{"formula": "zinc-blende MgSe", "sg": "F-43m", "xc": "r2SCAN and r2SCAN+rVV10", "refractive index (RI)": 2.059, "experimental value": "MgSe (phase not stated): refractive index 2.42 (at 589 nm)"}